Calculated properties

When LaCuAsO (P4/nmm) is calculated with r2SCAN, for the best-conducting or the mean polarisation, the energy ħω_pl of the lowest plasma resonance (highest-conductivity or mean polarisation) is 1.46 eV.